Within DFT-PBEsol, MgZr₂O₅ (space group Cmcm) is found to have a heat of formation of -3.28 eV per atom.
In3Ga5As8 (space group R3m) (R3m order with 38% unlike pairs) was studied in WC (remark: doubtful: it includes the strain energy of another functional's geometry), where its heat of formation equals -0.25 eV per atom.
ordered Hf₀.₂₅Zr₀.₇₅O₂ (space group I4̄2m) was studied in DFT-r2SCAN, where its heat of formation equals -3.73 eV per atom.
Within optPBE-vdW, Ta₃Ge₅As (space group C2) is found to have a heat of formation of -0.13 eV per atom.
YSc₂In₃N₆ (space group P3m1) was studied in DFT-PBEsol, where its heat of formation equals -0.88 eV per atom.
Within DFT-r2SCAN, MgZn2O3 (space group P21) is found to have a heat of formation of -2.05 eV per atom.
Within DFT-r2SCAN, Ca₂Pd₃Ga (space group R3̄m) is found to have a heat of formation of -0.81 eV per atom.
LaMgCoAl₂ (space group P4/mmm) was studied in DFT-r2SCAN, where its heat of formation equals -0.32 eV per atom.